Crystal  Space group  Case  Method  Remark  Result
Sc2P3N7  P-421m  at 300 K  r2SCAN  -  phonon thermal conductivity 8.7 W/m·K; lattice contribution to thermal conductivity in the isotopically pure limit 8.8 W/m·K; lattice thermal conductivity of a polycrystal with 100 nm grains 5.4 W/m·K; lattice thermal diffusivity (D_lat) 3.7 mm²/s; ρc_v 2.35 MJ/(m³ K); Cv-weighted anharmonic phonon linewidth as % of frequency 1.4
MnCr2AsO8  Cmmm, orthorhombic  -  HSE06  -  computed energy band gap 0.00 eV
V3Si5C8  P3m1  -  MACE-MPA-0 (machine-learned potential)  -  arithmetic mean of the Voigt and Reuss shear moduli 86.94 GPa; E_Hill 224.7 GPa; elastic stiffness constant C11 330.2 GPa; elastic stiffness constant C12 128.9 GPa; elastic stiffness constant C13 107.1 GPa; elastic stiffness constant C33 284.9 GPa
Ca2IrO4  I4_1/acd, tetragonal  -  r2SCAN  -  EFG Vzz (Ca) -5.47 ×10²¹ V/m²; EFG asymmetry parameter η at the Ca site 0.64; absolute value of eQV_zz/h at the calcium nucleus 5.40 MHz; highest zero-field quadrupole resonance frequency of the Ca nuclei 1.11 MHz
wurtzite-derived Mg2PN3  -  H interstitial, growth conditions giving the lowest defect formation energy  r2SCAN with HSE06 band edges  -  defect formation energy of the +1 charge state for EF at the valence band edge -0.24 eV; defect formation energy of the 0 charge state for EF at the valence band edge 3.42 eV; defect formation energy of the -1 charge state for EF at the valence band edge 5.47 eV
Ca2Au4Al3  Cmce, orthorhombic  -  r2SCAN  -  shear modulus of elasticity 27.9 GPa; Young's modulus E 75.9 GPa; negative ratio of transverse to axial strain 0.36; ρ 8.98 g/cm^3; incompressibility K 89.1 GPa; universal anisotropy index (5G_V/GR + KV/KR − 6) 1.3
Ag2PbS2Te  Imm2, orthorhombic  -  r2SCAN  -  electronic density of states near the Fermi level (within about 0.2 eV) 0.080 states/eV per atom
Ag2InBS4  I-4, tetragonal  -  r2SCAN  -  maximum Pockels coefficient r_max 4.81 pm/V; largest EO figure of merit n³r 85.6 pm/V; largest electro-optic n³r normalised to the permittivity along the field 8.60 pm/V
ZnAlVO4  Imma, orthorhombic  -  r2SCAN+U  -  net spin moment 0.00 μ_B/atom
P21/c XeF3(11-1) on I4/mmm Ba2SnO4(001)  -  -  r2SCAN+rVV10 with HSE06 band edges  -  valence-band offset (XeF3 minus Ba2SnO4) -1.72 eV; conduction-band offset (XeF3 minus Ba2SnO4) -1.91 eV
ZnGa2TeO6  C2/c, monoclinic  -  r2SCAN  -  E_above_hull 72 meV atom⁻¹; cohesive energy 4.30 eV atom⁻¹; ρ 5.90 g/cm^3; SOC-corrected formation energy -1.649 eV atom⁻¹
CdScInCl6  P312, trigonal  -  r2SCAN+rVV10 shifted to the HSE06 gap  -  direct absorption onset at α = 1 μm⁻¹ 3.61 eV; computed onset–gap separation (E_onset − E_gap) 0.22 eV; direct absorption onset at α = 10 μm⁻¹ 3.74 eV; coefficient of direct absorption for 589 nm light 0.00 per μm; ideal solar cell efficiency for a 0.5 μm thick absorber with direct absorption only 0.9 %
Ti2TaNbRu4  P4/mmm  -  PBEsol  -  bulk elastic modulus 250 GPa
K2LiTmCl6  P2_1/c, monoclinic  -  r2SCAN+rVV10  4f levels left out  E_above_hull 6 meV atom⁻¹; ρ 3.07 g/cm^3
Y3MgZn2  P4/mmm, tetragonal  -  r2SCAN  -  Bader volume averaged over Y sites 19.5 Å³; Bader volume averaged over Mg sites 28.7 Å³; Bader volume averaged over Zn sites 29.4 Å³
KLi2VCl6  R-3  -  r2SCAN+U+rVV10 shifted to the HSE06 gap  -  long-wavelength refractive index 1.68; clamped-ion dielectric permittivity ε(∞) 2.83; refractive index n (λ = 589 nm) 1.71; zero-frequency electronic birefringence Δn(0) 0.021; birefringence at 589 nm 0.025; Abbe number (νd) 29
titanium(III) sulfide  R-3, rhombohedral  -  r2SCAN  -  real relative permittivity (n² − k²) at 633 nm 4.0; optical dielectric constant (imaginary part, 633 nm) 6.2
Ta3NbC2As2  P3m1, trigonal  -  r2SCAN  -  computed band gap with SOC 0.00 eV
LaMoO3  Pnma, orthorhombic  (001) facet  r2SCAN+U  -  surface formation energy 1.51 J/m2
Bi4Te2S  R-3m  (10-17) surface  r2SCAN+D4  -  surface formation energy 0.48 J/m2
Mn8Ge2B3  Pmmn, orthorhombic  -  r2SCAN  -  relative change in magnetic moment per unit volumetric strain, (dM/M)/(dV/V) 0.97; incompressibility K 124 GPa
K6Co2O7  P21/c  -  r2SCAN  -  average on-site plus induced spin moment μs per Co 4.73 μB
Ag5(PO4)Te  P4/nmm  -  HSE06 + spin-orbit coupling  -  undoped Seebeck coefficient at 900 K in the density-of-states scattering model -703 μV/K
FeNi6Pt2  C2/m  -  r2SCAN  -  average Bader charge of Fe 0.53 e; average Bader charge of Ni 0.07 e; average Bader charge of Pt -0.47 e
CsAu(IO3)4  C2, monoclinic  -  r2SCAN  -  elastic constant C46 -0.4 GPa
LaFe2Si  P6_3/mmc, hexagonal  -  PBEsol+DMFT  -  maximum PM-phase persistent d-shell moment 1.089 μB; maximum instantaneous local moment of a d shell 1.996 μB; quasiparticle mass enhancement 2.708
InSBr  P21/c  -  r2SCAN+rVV10  -  average Bader charge of In 1.43 e; average Bader charge of S -0.85 e; average Bader charge of Br -0.58 e
FrYO2  P63/mmc  -  HSE06  -  lowest zone-center optical phonon frequency (negative if imaginary) 32.60 cm⁻¹
YCu2B2C  I4/mmm  -  r2SCAN  -  Y 4d projected DOS at the Fermi level (states/eV per Y atom) 0.40; Cu 3d projected DOS at the Fermi level (states/eV per Cu atom) 0.10; B 2p projected DOS at the Fermi level (states/eV per B atom) 0.23; C 2p projected DOS at the Fermi level (states/eV per C atom) 0.062
GdCo3B2  P6/mmm, hexagonal  -  HSE06  -  computed energy band gap 0.00 eV
Si0.125Ge0.875/In0.25Ga0.75P0.5Sb0.5 on In0.25Ga0.75As(110)  -  -  HSE06 + spin-orbit coupling  this method failed a lab check: barrier for electrons  conduction-band offset (In0.25Ga0.75P0.5Sb0.5 minus Si0.125Ge0.875) 0.466 eV
MnPd5Pt6  Immm, orthorhombic  -  r2SCAN  metallic, and in good metals electrons carry most of the heat  Pugh's ductility index (B/G) 3.31; longitudinal wave speed cL 4.34 km/s; sound velocity vT (shear mode) 2.02 km/s; vm 2.27 km/s; θ_Debye 274 K; κ_min 0.76 W/m·K